{"formula": "tetragonal GaMo₂Ti", "sg": "P4/mmm, tetragonal", "xc": "GGA-PBEsol", "volume of the conventional unit cell (4 atoms) [Å³]": 59.98}
{"formula": "cubic Au₇Ge", "sg": "Fm3̄m, cubic", "xc": "GGA-PBEsol", "unit cell volume [Å³]": 548.5, "number of formula units Z": 4}
{"formula": "orthorhombic PIBr₂", "sg": "Pnma, orthorhombic", "xc": "r²SCAN+D4", "cell volume (Z = 4) [Å³]": 566.1}
{"formula": "cubic YK₃F₆", "sg": "Fm3̄m, cubic", "xc": "r²SCAN+rVV10", "unit cell volume [Å³]": 781.2, "number of atoms in the cell": 40, "volume per atom [Å³]": 19.53}